Computed values

[r²SCAN+rVV10] La3Te2S [C2/m]: occupied Te 5p band center relative to the Fermi level = -3.82 eV, 3p-projected electron count per S site in the occupied bands = 4.5, occupied S 3p band center relative to the Fermi level = -4.76 eV